First-principles data

At the GGA-PBEsol level, CsCl-type AlRh ((110) in-plane biaxial strain of -1%) shows a lowest optical phonon frequency at Γ (imaginary shown as negative) of 283.8 cm-1. At the r²SCAN level, CZn3Zr3 (Fd-3m) (remark: metallic, and in good metals electrons carry most of the heat) shows an electronic part of the thermal conductivity at 300 K derived from the electrical resistivity via the W–F law of 3.2 W m⁻¹ K⁻¹, a ratio of bulk to shear moduli (K/G) of 1.60, a P-wave velocity V_P of 5.88 km s⁻¹, a sound velocity v_T (shear mode) of 3.43 km s⁻¹, an average sound velocity of 3.81 km s⁻¹, a Debye temperature T_D of 449 K and a κ_min of 1.1 W m⁻¹ K⁻¹. According to r²SCAN+U shifted to the HSE06 gap, Cr2O6SnSr (R3) has a long-wavelength refractive index of 2.10, an optical permittivity ε_opt of 4.42, a RI at 589 nm of 2.16, a long-wavelength birefringence of 0.038, a birefringence (λ = 589 nm) of 0.039 and an Abbe number V_d of 26. At the r²SCAN level, F2Ge2O3 (P-1) shows an atomic volume of 9.8 Å³ per atom. At the SCAN0 level, Sn2Ge2SSe3 (Cm) shows a theoretical energy band gap of 1.04 eV. At the r²SCAN level, Nb6VW2 (C2/m) shows a reflectance at 450 nm of 57 %, a reflectance at 550 nm of 58 %, a reflectance at 633 nm of 59 % and a reflectance at 650 nm of 60 %. At the r²SCAN+rVV10 level, Ta2Te3 (C2/m) shows a net spin moment of 0.00 μB per atom. According to r²SCAN, SbSn2Ti6 (P-62m) has a per-atom electron population of the occupied Sb(5s) states of 1.5, a Sb 5s-band center vs. E_F (occupied states) of -10.76 eV, a per-atom electron population of the occupied Sb(5p) states of 3.8 and a Sb 5p-band center vs. E_F (occupied states) of -4.06 eV. According to r²SCAN+rVV10, ZnInAlTe3Se (P1) has a theoretical minimum direct energy gap of 1.72 eV and a theoretical band-gap energy (incl. SOC) of 1.42 eV. At the r²SCAN with HSE06 band edges level, c-BN (110) with a Sc3RuC4 overlayer (remark: this method failed its lab check) shows a Schottky barrier to the conduction band of 3.02 eV and a Schottky barrier to the valence band of 2.76 eV. According to r²SCAN, AgDyMgPd (F-43m) has a ΔE_f of -0.55 eV atom⁻¹. At the HSE level, electron transport in GaMgSm (P-62m) shows a thermoelectric power at 600 K and a carrier density of 1e+18 cm⁻³ of -29 μV/K, a thermoelectric power at 600 K and a carrier density of 1e+19 cm⁻³ of -29 μV/K, a thermoelectric power at 600 K and a carrier density of 1e+20 cm⁻³ of -32 μV/K and a thermoelectric power at 600 K and a carrier density of 1e+21 cm⁻³ of -42 μV/K.